Computed values

Ca$_2$Pt$_6$Si [C2/m] by DFT (PBEsol) => volume of the conventional unit cell (18 atoms) 311.3 Å³
Ti$_2$FeIr$_2$CuGa$_2$ [P$\bar{4}$m2] by DFT (PBEsol) => cell volume V (8 atoms) 107.2 Å³
Ni3Si5As [Imm2] by DFT (r2SCAN) => volume of the conventional unit cell 246.2 Å³, number of atoms in the cell 18
TiBe$_2$ [Fd$\bar{3}$m] by DFT (r2SCAN) => unit cell volume (24 atoms) 265.9 Å³, volume per atom 11.08 Å³
Sr$_2$CrV$_2$O$_9$ [Cc] by PBE+U => conventional cell volume 767.2 Å³, number of formula units Z 4
TiAg$_4$Al [Cmmm] by EAM (force field) => volume of the conventional unit cell 212.0 Å³, number of formula units Z 2
Mn$_2$Ta$_2$O$_7$ [C2/m] by DFT (PBEsol) (remark: not the ground state) => unit cell volume 307.3 Å³, number of formula units Z 2
double perovskite Cs$_2$AgInF$_6$ [Fm$\bar{3}$m] by DFT (PBEsol) => unit cell volume (Z = 4) 732.3 Å³
AsCl$_5$ [R3m] by r²SCAN+D4 => unit-cell volume (hexagonal axes) 553.3 Å³, number of formula units Z 3
Ca7SnNb8F48 [P1] by DFT (r2SCAN) => cell volume 1183 Å³, number of formula units Z 1
BaHfP$_2$ [C2/m] by r²SCAN+rVV10 => volume of the conventional unit cell 194.2 Å³, number of formula units Z 2, volume per atom 24.28 Å³
PdRuF$_6$ [R$\bar{3}$] by SevenNet-0 (machine-learned potential) => unit cell volume (hexagonal axes) 340.4 Å³, number of formula units Z 3